DFT results

Calculations on a germanium dopant on a titanium site (Ge_Ti) in a-SrTiO3 (average over sites) with hybrid DFT (HSE06) (remark: this method missed its lab check; a learned potential made the glass) yield an ε_vert(-2→-1) − E_VBM of 1.48 eV and a vertical (Franck–Condon) -2 → -1 transition level below the CBM of 3.33 eV.